DFT results

CaBr2F8 (I422)
functional: diffusion Monte Carlo on cohesion (with LDA's fixed nodes, against r2SCAN+rVV10)
change in cohesive energy on going from DFT to diffusion QMC: -0.28 eV per atom

N2H8S5 (P21/c)
functional: diffusion Monte Carlo on cohesion (with LDA's fixed nodes, against r2SCAN+rVV10)
change in cohesive energy on going from DFT to diffusion QMC: -0.07 eV per atom

ordered Sr0.8Ca0.2Cl2 (I4/m)
functional: diffusion Monte Carlo on cohesion (with LDA's fixed nodes, against r2SCAN+rVV10)
change in cohesive energy on going from DFT to diffusion QMC: -0.15 eV per atom

Sr2SF2 (P-3m1)
functional: diffusion Monte Carlo on cohesion (with LDA's fixed nodes, against r2SCAN)
change in cohesive energy on going from DFT to diffusion QMC: 0.02 eV per atom

NaH3SSe (C2/m)
functional: diffusion Monte Carlo on cohesion (with LDA's fixed nodes, against r2SCAN+rVV10)
change in cohesive energy on going from DFT to diffusion QMC: -0.01 eV per atom